DFT results

PBEsol+DMFT gives CoNi4 (space group Immm, no. 71) an electronic heat capacity coefficient of 111.05 mJ/(mol K²). r²SCAN predicts that Ba2Ta6O15(SeO3)2 (space group C2/m, no. 12) has a constant-volume heat capacity (Cv, 50 K) of 124 J/(mol K), a constant-volume heat capacity (Cv, 100 K) of 285 J/(mol K), a constant-volume heat capacity (Cv, 200 K) of 487 J/(mol K), a constant-volume heat capacity (Cv, 298 K) of 592 J/(mol K), a constant-volume heat capacity (Cv, 600 K) of 713 J/(mol K) and a constant-volume heat capacity (Cv, 1000 K) of 750 J/(mol K). PBEsol+DMFT gives rutile VO2 (space group P42/mnm) an electronic heat capacity coefficient of 21.093 mJ/(mol K²). PBEsol+DMFT predicts that Ti2CrCoPt2Al2 (space group P-4m2, no. 115) has an electronic heat capacity coefficient of 24.208 mJ/(mol K²).